Computed values

compound & space group & case & method & remark & calculated smallest direct gap [eV] & expt. \\
\hline
tetragonal ordered KBaAs$_{0.5}$P$_{0.5}$ & P-4m2, #115 & - & TASK & - & 2.482 & - \\
tetragonal CaY$_{2}$As$_{2}$ (calcium yttrium arsenide) & P4/mbm, #127 & (101) surface, 10.5 Å thin film & DFT-HSE06 & doubtful: the gap is so narrow that the bands may be crossed or inverted & 0.143 & - \\
InGeS3 & P-31m & sheet, 1 layer & HSE06+D3 & - & 3.151 & - \\
triclinic ordered Al$_{0.5}$Ga$_{0.5}$PTe$_{2}$Se$_{2}$ & P1, #1 & uniaxial strain ε = +0.5% along [100] & DFT-PBEsol & - & 0.560 & - \\
trigonal As$_{2}$MgO$_{6}$ & P-31m, #162 & - & HSE12s & - & 5.760 & - \\
In2SeS & Pmn21 & sheet, 2 layers & HSE06+D3 & - & 2.087 & - \\
monoclinic ordered Hf$_{0.5}$Zr$_{0.5}$S$_{1.5}$Se$_{0.5}$ & C2/m, #12 & nanosheet, 3L & WC & - & 0.763 & - \\
tetragonal HI$_{2}$Na & I4/mcm, #140 & - & DFT-PBEsol & - & 3.190 & - \\
Mg2Hg2ZnS5 & I-4m2 & - & DFT-PBEsol & - & 1.041 & - \\
B2 CaO & - & external pressure of 2 GPa & r²SCAN50 & - & 8.399 & CaO (NaCl type, Fm-3m) at ambient pressure: smallest direct gap 6.88 eV (single crystal, 2 K, direct gap at X point) \\
trigonal GaIO$_{6}$Pb & P312, #149 & +0.5% (0001) biaxial strain & DFT-HSE06 & - & 3.389 & - \\
triclinic C$_{4}$H$_{8}$N$_{2}$O$_{2}$S & P-1, #2 & - & r²SCAN+D3(BJ) & - & 2.769 & - \\